DFT results

[r2SCAN meta-GGA] Ru5Si3 (Cm): resistivity–mean free path product along the worst axis = 25.7 ×10⁻¹⁶ Ω m², spin polarization P of the electric current = -1 %
[r2SCAN meta-GGA] Hf2ZrIr (P4/mmm): resistivity–mean free path product along the worst axis = 12.7 ×10⁻¹⁶ Ω m²
[r2SCAN+U] Ag₃PuI₂Cl₆ (C2/m): resistivity–mean free path product along the worst axis = 149 ×10⁻¹⁶ Ω m², spin polarization P of the electric current = 71 %
[r2SCAN meta-GGA] CrRu₆Ga₅ (Immm): resistivity–mean free path product along the worst axis = 13.9 ×10⁻¹⁶ Ω m², spin polarization P of the electric current = -12 %
[r2SCAN meta-GGA] Sr₂Ca₂In₂N (I4₁/amd): resistivity–mean free path product along the worst axis = 102 ×10⁻¹⁶ Ω m²
[r2SCAN meta-GGA] La2Sc2O (P4/mmm): resistivity–mean free path product along the worst axis = 18.2 ×10⁻¹⁶ Ω m²
[r2SCAN meta-GGA] MgCu₂ (P6₃/mmc): resistivity–mean free path product along the worst axis = 10.2 ×10⁻¹⁶ Ω m²
[r2SCAN meta-GGA] Y3ScZn2 (P4/mmm): resistivity–mean free path product along the worst axis = 30.2 ×10⁻¹⁶ Ω m², spin polarization P of the electric current = -3 %
[r2SCAN meta-GGA] Sc₅Cu₂Te (I4/mcm): resistivity–mean free path product along the worst axis = 99.8 ×10⁻¹⁶ Ω m²
[r2SCAN meta-GGA] Sc3NbPd12 (P4/mmm): resistivity–mean free path product along the worst axis = 37.2 ×10⁻¹⁶ Ω m²
[r2SCAN meta-GGA] Zr4IrAg (P4/mmm): resistivity–mean free path product along the worst axis = 39.0 ×10⁻¹⁶ Ω m²
[r2SCAN meta-GGA] Sr₂Pt₃GaGe₄ (P4̄m2): resistivity–mean free path product along the worst axis = 30.4 ×10⁻¹⁶ Ω m²
[r2SCAN meta-GGA] Ca₁₃Pd₂ (P1̄): resistivity–mean free path product along the worst axis = 26.4 ×10⁻¹⁶ Ω m²
[r2SCAN meta-GGA] La₃MgCo (C2/m): resistivity–mean free path product along the worst axis = 29.0 ×10⁻¹⁶ Ω m²
[r2SCAN meta-GGA] V₅NiPt₄ (P4/mmm): resistivity–mean free path product along the worst axis = 14.2 ×10⁻¹⁶ Ω m², spin polarization P of the electric current = 5 %
[r2SCAN meta-GGA] ScZr₂In₃ (Cmmm): resistivity–mean free path product along the worst axis = 21.7 ×10⁻¹⁶ Ω m², spin polarization P of the electric current = -4 %
[r2SCAN meta-GGA] SrLaGa₃ (Cmcm): resistivity–mean free path product along the worst axis = 130 ×10⁻¹⁶ Ω m²
[r2SCAN meta-GGA] Zr₄NbTe₄ (I4/m): resistivity–mean free path product along the worst axis = 43.6 ×10⁻¹⁶ Ω m²
[r2SCAN meta-GGA] Hf3Mn2Ga4 (C2/m): resistivity–mean free path product along the worst axis = 39.2 ×10⁻¹⁶ Ω m²
[r2SCAN meta-GGA] RhSn3 (Cmce): resistivity–mean free path product along the worst axis = 46.7 ×10⁻¹⁶ Ω m²
[r2SCAN meta-GGA] Ni₄Cu₅ (I4/mmm): resistivity–mean free path product along the worst axis = 15.5 ×10⁻¹⁶ Ω m²
[r2SCAN meta-GGA] MgHf₆In (P4/mmm): resistivity–mean free path product along the worst axis = 20.0 ×10⁻¹⁶ Ω m²
[r2SCAN meta-GGA] Ba₂Mg₅Ag₄ (Fmmm): resistivity–mean free path product along the worst axis = 24.6 ×10⁻¹⁶ Ω m²
[r2SCAN meta-GGA] Mg₂Co (Fddd): resistivity–mean free path product along the worst axis = 21.0 ×10⁻¹⁶ Ω m², spin polarization P of the electric current = 88 %